Computed values

Within DFT (r2SCAN), In₇AlP₈ [F-43m] is found to have a slope of E_g(T) at 300 K from lattice expansion alone of -0.07 meV/K, a band gap shift due to zero-point lattice expansion of -25 meV and a thermal expansion contribution to the band gap renormalization at 300 K (including zero-point expansion) of -32 meV.

double perovskite Cs₂NaScF₆ was studied in DFT (r2SCAN) (remark: The zero-point shift is larger than 1.5 eV, far beyond any that we have tested, so it's doubtful), where its phonon-induced slope of E_g(T) at 300 K without thermal expansion equals -2.75 meV/K, its constant-volume zero-point band-gap renormalisation equals -1563 meV and its constant-volume vibrational band-gap renormalisation at 300 K equals -2022 meV.

Within DFT (r2SCAN), wurtz-stannite Ag₂CdGeS₄ is found to have a slope of E_g(T) at 300 K from lattice expansion alone of -0.03 meV/K, a band gap shift due to zero-point lattice expansion of -12 meV and a thermal expansion contribution to the band gap renormalization at 300 K (including zero-point expansion) of -12 meV.